1. ScFeSi in Pnma, No. 62: r²SCAN cell volume per atom 15.4 A^3/atom
2. zinc blende GaP: HSE06@PBE calculated lowest direct band-gap energy E_dir 2.803 eV; vs experiment: smallest direct gap 2.78 eV (zincblende, 300 K)
3. CsSnCl3 in R-3c: r²SCAN+rVV10, averaged at 300 K ⟨mh*⟩ 0.13 m_0
4. In2S3 in P-3m1, No. 164: optB86b-vdW volumetric mass density 4.43 g/cm³, ΔE vs. competing phases 28 meV per atom; vs experiment: In2S3 (β, I41/amd): density 4.61 g/cm³